Formula; Symmetry; Method; Energy above hull (E_hull) [meV per atom]; Atomization energy per atom [eV atom⁻¹]; Electronic DOS g(EF) [per eV per atom]; γ_band [mJ/(mol K²)]; ρ [g/cm^3]
LaY₂Ni intermetallic; Cmcm; r2SCAN; 38; 4.36; 0.95; 8.96; 5.50
LaCu₂ZnAl intermetallic; I4̄m2; r2SCAN; 59; 3.67; 0.82; 9.65; 6.47